DFT results

tetragonal KBiSn2O6 (potassium bismuth tin oxide) (P4/mmm) was studied in PET-OMat-S (machine-learned potential), where its cell volume V equals 138.0 Å³ and its number of formula units Z equals 1.
trigonal CrBe4Al intermetallic (P3m1) was studied in GGA-PBEsol, where its unit-cell volume equals 225.4 Å³ and its number of formula units Z equals 4.
monoclinic ordered AgW1.5Mo1.5O8 (C2) was studied in r²SCAN, where its unit cell volume equals 560.2 Å³ and its number of atoms in the cell equals 48.
orthorhombic TiTaMo intermetallic (Cmcm) was studied in r²SCAN, where its cell volume (Z = 4) equals 200.8 Å³ and its volume per atom equals 16.73 Å³.